Crystal  Symmetry  Method  Remark  Volume of the conventional unit cell (14 atoms) [Å³]
HgTi2I2Br2  C2/m  BEEF-vdW  doubtful: it relaxed to a cell whose proportions differ from the given one's by over 8%  485.5